formula	space group	theory	electron occupation of the 4d subshell per yttrium atom	occupied Y 4d band centre relative to EF [eV]	electron occupation of the 3d subshell per nickel atom	occupied Ni 3d band centre relative to EF [eV]	electron occupation of the 3d subshell per copper atom	occupied Cu 3d band centre relative to EF [eV]
Y2NiCu3Ga4	P-4m2	DFT-r2SCAN	2.1	-2.40	8.9	-1.78	9.7	-3.52